DFT results

Si<sub>3</sub>N<sub>4</sub>(10-10) (P6<sub>3</sub>/m) covered by TiSi<sub>2</sub>(111) (Fddd) by r²SCAN+rVV10 → closest atomic contact across the interface 1.80 Å, interface dipole barrier -0.601 eV
In2Ga2STe5 in Cm, neutral Ga interstitial, 30-atom cell by HSE06 hybrid DFT → calculated largest energy gap near the Fermi level 0.353 eV, calculated occupied-unoccupied gap 0.000 eV
WRuO<sub>4</sub> in P-42<sub>1</sub>m by r²SCAN+rVV10 → cell volume per atom 11 Å³ per atom
CoCaPoO<sub>5</sub> in C2/c by r²SCAN+U → net spin moment 0.0 μ_B/atom
Si2ON2 in Cmc21, P on N's site by DD-RSH-CAM (remark: further charges may be stable) → (2+/1+) charge transition level above the VBM 0.88 eV, (2+/1+) charge transition level below the CBM 7.25 eV, (1+/0) charge transition level above the VBM 1.86 eV, (1+/0) charge transition level below the CBM 6.27 eV, (0/2-) charge transition level above the VBM 6.96 eV, (0/2-) charge transition level below the CBM 1.17 eV
Al<sub>2</sub>InLa<sub>5</sub> in I4/mcm by r2SCAN meta-GGA → net spin moment 0.0 μ_B/atom
FeGeSi in Cmce by r2SCAN meta-GGA → cell volume per atom 13 Å³ per atom
(210)-oriented PbICl surface in P4/nmm by r²SCAN+rVV10 → surface energy per unit area 0.3 J m⁻²
SrFe<sub>2</sub>O<sub>7</sub>B<sub>2</sub> in R32 by r²SCAN+U → E(VB) − E(VB−1) in the spin channel of the valence-band maximum 0.00 eV
Cr2B5 in P-3m1, (01-12) surface by r2SCAN meta-GGA → work function 4.9 eV
IrRu<sub>2</sub> in Cm by r2SCAN meta-GGA → unscreened free-electron (Drude) plasma energy 7.85 eV, minimum unscreened ħω_p over polarizations 7.30 eV, lowest plasmon energy 10.84 eV, percentage of solar radiation absorbed by an opaque slab 28 %, T<sub>vis</sub> of a 10 nm film 6 %, width of the hyperbolic region 0.00 eV
FeMn<sub>2</sub>B<sub>2</sub> in P4/mbm by r2SCAN meta-GGA → ω<sub>p</sub> 3.53 eV, root-mean-square Fermi velocity 2.80 ×10⁵ m/s, ρ<sub>0</sub> × λ 12.4 ×10⁻¹⁶ Ω m², ω<sub>p</sub>,min 3.44 eV, Drude plasma energy (maximum over directions) 3.70 eV, electrical resistivity times electron mean free path (ρ·λ) for transport along the best axis 11.6 ×10⁻¹⁶ Ω m²
Cs2FeVS4 in Fddd by r²SCAN+rVV10 → closest V–S contact distance 2.20 Å, closest Fe–S contact distance 2.27 Å, closest Cs–S contact distance 3.52 Å
PdRuCaSi<sub>2</sub> in I-4m2 by r2SCAN meta-GGA → shear modulus 80.0 GPa, Young's modulus 199 GPa, lateral contraction ratio ν 0.24, mass density 5.97 g/cm^3, inverse volume compressibility 126 GPa, universal anisotropy 0.22
FeTe6O13 in P-1 by r²SCAN+U and HSE06 → wavenumber of the most intense infrared band 312 1/cm, integrated IR intensity (strongest peak) 1691 km/mol, infrared intensity sum 19693 km/mol, highest polar LO phonon frequency 786 1/cm
Al2KRbCl8 in R-3, rhombohedral by r²SCAN+rVV10 shifted to the HSE06 gap → energy at which direct absorption first reaches 1 per micrometre 7.14 eV, calculated absorption onset relative to the band gap 0.21 eV, energy at which direct absorption first reaches 10 per micrometre 7.85 eV, α<sub>dir</sub>(589 nm) 0.00 per μm, ideal solar cell efficiency η (thickness L = 0.5 μm, direct absorption) 0.0 %
fluorapatite (Ca<sub>5</sub>P<sub>3</sub>O<sub>12</sub>F) by r2SCAN meta-GGA → G (polycrystalline average) 44.7 GPa, effective isotropic Young modulus Y 116 GPa, isotropic Poisson's ratio 0.296, elastic modulus C<sub>11</sub> 152 GPa, elastic modulus C<sub>12</sub> 49.2 GPa, elastic modulus C<sub>13</sub> 67.0 GPa; vs lab value: shear modulus = 46.4 GPa (apatite, powder, natural mineral, isotropic compact, extrapolated from high pressure to full density, ultrasonic wave propagation), Young's modulus = 120 GPa (single crystal), Poisson's ratio = 0.27 (fluorapatite), C11 = 150.5 GPa (fluoroapatite, single crystal), C12 = 44.5 GPa (fluorapatite, single crystal, 298 K), C13 = 57.5 GPa (fluorapatite, sonic velocity)
Ba3Mg2Cu2Sb4 in P-3m1 by r²SCAN+rVV10 → energy above hull (E<sub>hull</sub>) 8 meV/atom, cohesive energy (E<sub>coh</sub>) 3.59 eV per atom, mass density 5.38 g/cm^3, formation energy per atom including spin-orbit coupling -0.885 eV per atom
BeZn<sub>3</sub>O<sub>4</sub> in I-42m by r2SCAN meta-GGA → wavenumber of the most intense infrared band 658 1/cm, integrated IR intensity (strongest peak) 1687 km/mol, infrared intensity sum 4768 km/mol, highest polar LO phonon frequency 789 1/cm
HfC on InAs(110) by r²SCAN with HSE06 band edges (remark: this method failed a lab check: a barrier's change between two contacts on one III–V crystal; this method failed a lab check: a barrier's change between two nitrides or other such compounds on Si or Ge) → electron barrier height -0.66 eV, hole barrier height 0.91 eV
Cu<sub>4</sub>Bi<sub>7</sub>S<sub>12</sub> in C2/m by r2SCAN meta-GGA → ω<sub>p</sub> 1.77 eV, root-mean-square Fermi velocity 4.47 ×10⁵ m/s, ρ<sub>0</sub> × λ 80.7 ×10⁻¹⁶ Ω m², ω<sub>p</sub>,min 0.60 eV, Drude plasma energy (maximum over directions) 2.69 eV, electrical resistivity times electron mean free path (ρ·λ) for transport along the best axis 41.0 ×10⁻¹⁶ Ω m²
RuKRbCl<sub>6</sub> in P312 by r²SCAN+rVV10 → energy above hull (E<sub>hull</sub>) 115 meV/atom, cohesive energy (E<sub>coh</sub>) 3.26 eV per atom, mass density 2.54 g/cm^3
Y<sub>8</sub>GeTe<sub>3</sub>Se<sub>3</sub> in R-3m by r²SCAN+rVV10 → density of states at the Fermi energy including spin-orbit interaction 0.45 per eV per atom
ZnAgPd<sub>2</sub> in Fm-3m, at 4 GPa by DFT (PBEsol) → DOS near E<sub>F</sub> (about ±0.2 eV) 0.184 states/eV per atom, mean Fermi velocity ⟨v<sub>F</sub>⟩ 9.663 10⁵ m/s